Simulation summary

Calculations on Nb₂Au₁₂ZnNi (space group I4/mmm) with PET-OMat-S (machine-learned potential) yield a cell volume V of 557.1 Å³, a number of atoms in the cell of 32 and a volume per atom of 17.41 Å³.